First-principles data

melt-quenched amorphous Si–Mg–O–N (30.4 at.% Si, 6.7 at.% Mg, 53.4 at.% O and 9.4 at.% N)
functional: r2SCAN+rVV10
remark: a learned potential made the glass; the cells have voids; this method failed its lab check; its conductivities tend to be low
κ_AF(300 K): 0.996 W m⁻¹ K⁻¹
thermal diffusivity (300 K): 0.529 mm²/s

melt-quenched amorphous Y–Al–Hf–O–N (16.2 at.% Y, 14.5 at.% Al, 11.9 at.% Hf, 32.1 at.% O and 25.2 at.% N)
functional: r2SCAN+rVV10
remark: a learned potential made the glass; this method failed its lab check; its conductivities tend to be low
κ_AF(300 K): 0.798 W m⁻¹ K⁻¹
thermal diffusivity (300 K): 0.345 mm²/s

melt-quenched amorphous Ta13.4Zr11.8Ti5.9O68.9
functional: r2SCAN+rVV10
remark: a learned potential made the glass; this method failed its lab check; its conductivities tend to be low
κ_AF(300 K): 0.866 W m⁻¹ K⁻¹
thermal diffusivity (300 K): 0.353 mm²/s

melt-quenched amorphous selenium
functional: r2SCAN+rVV10
remark: a learned potential made the glass; this method failed its lab check; its conductivities tend to be low
κ_AF(300 K): 0.132 W m⁻¹ K⁻¹
thermal diffusivity (300 K): 0.105 mm²/s

melt-quenched amorphous Si20.5B8Ti6.2O65.3
functional: r2SCAN+rVV10
remark: a learned potential made the glass; this method failed its lab check; its conductivities tend to be low
κ_AF(300 K): 0.780 W m⁻¹ K⁻¹
thermal diffusivity (300 K): 0.463 mm²/s

melt-quenched amorphous Al29Mg10Hf2.5O58.5
functional: r2SCAN+rVV10
remark: a learned potential made the glass; this method failed its lab check; its conductivities tend to be low
κ_AF(300 K): 1.38 W m⁻¹ K⁻¹
thermal diffusivity (300 K): 0.548 mm²/s

amorphous Ge32Te35S33
functional: r2SCAN+rVV10
remark: a learned potential made the glass; this method failed its lab check; its conductivities tend to be low
κ_AF(300 K): 0.142 W m⁻¹ K⁻¹
thermal diffusivity (300 K): 0.112 mm²/s

melt-quenched amorphous Zn33.6Si6.4In5.5O54.5
functional: r2SCAN+rVV10
remark: a learned potential made the glass; this method failed its lab check; its conductivities tend to be low
κ_AF(300 K): 0.713 W m⁻¹ K⁻¹
thermal diffusivity (300 K): 0.276 mm²/s

melt-quenched amorphous GeSbTeSe (atomic ratio Ge:Sb:Te:Se = 13:9:71:7)
functional: r2SCAN+rVV10
remark: a learned potential made the glass; this method failed its lab check; its conductivities tend to be low
κ_AF(300 K): 0.132 W m⁻¹ K⁻¹
thermal diffusivity (300 K): 0.115 mm²/s

melt-quenched amorphous Si17.7Al12.8Ti5O64.5
functional: r2SCAN+rVV10
remark: a learned potential made the glass; this method failed its lab check; its conductivities tend to be low
κ_AF(300 K): 1.00 W m⁻¹ K⁻¹
thermal diffusivity (300 K): 0.499 mm²/s

melt-quenched amorphous Si23.6Al11.6O64.7
functional: r2SCAN+rVV10
remark: a learned potential made the glass; this method failed its lab check; its conductivities tend to be low
κ_AF(300 K): 0.915 W m⁻¹ K⁻¹
thermal diffusivity (300 K): 0.527 mm²/s

melt-quenched amorphous Y0.54Hf0.34Ti0.12O1.73
functional: r2SCAN+rVV10
remark: a learned potential made the glass; this method failed its lab check; its conductivities tend to be low
κ_AF(300 K): 0.866 W m⁻¹ K⁻¹
thermal diffusivity (300 K): 0.355 mm²/s

melt-quenched amorphous BC (atomic ratio B:C = 69:31, 2.101 g/cm3)
functional: r2SCAN+rVV10
remark: a learned potential made the glass; this method failed its lab check; its conductivities tend to be low
κ_AF(300 K): 1.48 W m⁻¹ K⁻¹
thermal diffusivity (300 K): 0.656 mm²/s

melt-quenched amorphous Y11Hf10.6Al9.5La6.8O62.1
functional: r2SCAN+rVV10
remark: a learned potential made the glass; this method failed its lab check; its conductivities tend to be low
κ_AF(300 K): 0.792 W m⁻¹ K⁻¹
thermal diffusivity (300 K): 0.341 mm²/s

melt-quenched amorphous GeSiTe (atomic ratio Ge:Si:Te = 20:22:58)
functional: r2SCAN+rVV10
remark: a learned potential made the glass; this method failed its lab check; its conductivities tend to be low
κ_AF(300 K): 0.130 W m⁻¹ K⁻¹
thermal diffusivity (300 K): 0.111 mm²/s

amorphous As35Sb12Te53
functional: r2SCAN+rVV10
remark: a learned potential made the glass; this method failed its lab check; its conductivities tend to be low
κ_AF(300 K): 0.137 W m⁻¹ K⁻¹
thermal diffusivity (300 K): 0.112 mm²/s

melt-quenched amorphous SbTeSe (atomic ratio Sb:Te:Se = 17:51:32)
functional: r2SCAN+rVV10
remark: a learned potential made the glass; this method failed its lab check; its conductivities tend to be low
κ_AF(300 K): 0.156 W m⁻¹ K⁻¹
thermal diffusivity (300 K): 0.130 mm²/s

melt-quenched amorphous Zr31.4Y2.4O66.3
functional: r2SCAN+rVV10
remark: a learned potential made the glass; this method failed its lab check; its conductivities tend to be low
κ_AF(300 K): 1.07 W m⁻¹ K⁻¹
thermal diffusivity (300 K): 0.420 mm²/s

melt-quenched amorphous In20.2Ga7.7Sn5.1W3.7O63.2
functional: r2SCAN+rVV10
remark: a learned potential made the glass; this method failed its lab check; its conductivities tend to be low
κ_AF(300 K): 0.750 W m⁻¹ K⁻¹
thermal diffusivity (300 K): 0.304 mm²/s

melt-quenched amorphous SiNOH (atomic ratio Si:N:O:H = 53:26:8:13, 2.185 g/cm3)
functional: r2SCAN+rVV10
remark: a learned potential made the glass; this method failed its lab check; its conductivities tend to be low
κ_AF(300 K): 0.638 W m⁻¹ K⁻¹
thermal diffusivity (300 K): 0.380 mm²/s

melt-quenched amorphous GeAsTe (atomic ratio Ge:As:Te = 27:43:30)
functional: r2SCAN+rVV10
remark: a learned potential made the glass; this method failed its lab check; its conductivities tend to be low
κ_AF(300 K): 0.157 W m⁻¹ K⁻¹
thermal diffusivity (300 K): 0.114 mm²/s

melt-quenched amorphous Al25.1Si12.4O62.5
functional: r2SCAN+rVV10
remark: a learned potential made the glass; this method failed its lab check; its conductivities tend to be low
κ_AF(300 K): 1.16 W m⁻¹ K⁻¹
thermal diffusivity (300 K): 0.531 mm²/s

melt-quenched amorphous GeTeSe (atomic ratio Ge:Te:Se = 20:21:59)
functional: r2SCAN+rVV10
remark: a learned potential made the glass; this method failed its lab check; its conductivities tend to be low
κ_AF(300 K): 0.131 W m⁻¹ K⁻¹
thermal diffusivity (300 K): 0.106 mm²/s

melt-quenched amorphous BCN:H (45 at.% B, 5 at.% C, 40 at.% N and 10 at.% H, 2.497 g/cm3)
functional: r2SCAN+rVV10
remark: a learned potential made the glass; this method failed its lab check; its conductivities tend to be low
κ_AF(300 K): 1.64 W m⁻¹ K⁻¹
thermal diffusivity (300 K): 0.749 mm²/s